Simulation summary

ZrI3 (Pmmn) by r2SCAN+rVV10 => unit cell volume (16 atoms) 613.9 Å³
Ir2Cu5 (C2/m) by DFT-r2SCAN => unit cell volume (14 atoms) 173.8 Å³, volume per atom 12.42 Å³
Cu6Ag6RuCo3 (Pm) by MACE-MPA-0 (machine-learned potential) => unit cell volume 230.1 Å³, number of formula units Z 1
Os2SrO6 (P-31m) by BEEF-vdW => unit cell volume (9 atoms) 130.7 Å³, volume per atom 14.52 Å³
Rb3GdF6 (P-3m1) by DFT-r2SCAN => unit cell volume (10 atoms) 195.4 Å³
YPt4In4 (P63/mmc) by DFT-r2SCAN => unit cell volume 362.5 Å³, number of atoms in the cell 18
LiNa4I5 (Immm) by PET-MAD-S 1.6 (machine-learned potential) => unit cell volume 637.6 Å³, number of formula units Z 2, volume per atom 31.88 Å³
Ni3Cu7 (C2/m) by r2SCAN+rVV10 => unit cell volume (20 atoms) 218.8 Å³, volume per atom 10.94 Å³
Hf2GeSiO8 (I-4m2) by DFT-PBEsol => unit cell volume 266.4 Å³, number of formula units Z 2, volume per atom 11.10 Å³
B2Al2NP3 (C2) by DFT-HSE06 => unit cell volume (16 atoms) 211.5 Å³
Al4CaNa (F-43m) by DFT-r2SCAN => unit cell volume (24 atoms) 500.2 Å³
rock-salt yttrium monotelluride (Fm-3m) by DFT-HSE06 => unit cell volume (Z = 4) 231.2 Å³
ScBaTe3 (C2/m) by PET-OMat-S (machine-learned potential) (remark: doubtful: it relaxed to a cell whose proportions differ from the given one's by over 8%) => unit cell volume 787.4 Å³, number of formula units Z 4
GaNi5P (P4/mmm) by DFT-r2SCAN => unit cell volume 78.75 Å³, number of atoms in the cell 7, volume per atom 11.25 Å³
Mg2PbF6 (Fm-3m) by DFT-HSE06 => unit cell volume (Z = 4) 486.0 Å³, volume per atom 13.50 Å³
ordered AlTe0.5Se0.5 (P2_1/m) by r2SCAN+D4 => unit cell volume (8 atoms) 228.7 Å³
face-centered cubic platinum by PBE+rVV10L => unit cell volume 61.86 Å³, number of atoms in the cell 4
cadmium gallate (P-42m) by SevenNet-0 (machine-learned potential) => unit cell volume 102.6 Å³, number of atoms in the cell 7, volume per atom 14.65 Å³
teepleite (Na2H4BO4Cl) by mBEEF => unit cell volume 248.5 Å³, number of formula units Z 2
TiSn2 (Fddd) by optPBE-vdW => unit cell volume (Z = 8) 520.0 Å³
copper thiophosphate (I-42m) by DFT-r2SCAN => unit cell volume 274.7 Å³, number of atoms in the cell 16, volume per atom 17.17 Å³
HgAgTeI (P2_12_12_1) by r2SCAN+rVV10 => unit cell volume 533.3 Å³, number of formula units Z 4
Y2AgAl (P4/mmm) by DFT-r2SCAN => unit cell volume 95.04 Å³, number of formula units Z 1
Ti2SiGe (Pmmm) by PET-MAD-S 1.6 (machine-learned potential) => unit cell volume (4 atoms) 60.66 Å³
PtAu (R-3m) by CHGNet 0.3.0 (machine-learned potential) => unit cell volume (hexagonal axes) 101.3 Å³, number of atoms in the cell 6
In3Al2Sb3As2 (Cm) by MACE-MPA-0 (machine-learned potential) => unit cell volume 610.4 Å³, number of formula units Z 2, volume per atom 30.52 Å³
PtCo2NiSi8 (R3m) by DFT-PBE => unit cell volume (hexagonal axes) 496.8 Å³, number of formula units Z 3
Sn2CaBaO6 (P4/mmm) by DFT-PBEsol => unit cell volume 135.2 Å³, number of formula units Z 1, volume per atom 13.52 Å³
ordered Cd0.75Zn0.25Se (P-43m) by Stillinger-Weber (force field) => unit cell volume 211.2 Å³, number of atoms in the cell 8
Al4Au3Sr2As (P-4m2) by DFT-HSE06 => unit cell volume 214.4 Å³, number of atoms in the cell 10, volume per atom 21.44 Å³
AlNdGe (I4_1md) by HSEsol => unit cell volume (Z = 4) 259.3 Å³
Pt2Pd3 (Immm) by MACE-MPA-0 (machine-learned potential) => unit cell volume 154.4 Å³, number of formula units Z 2, volume per atom 15.44 Å³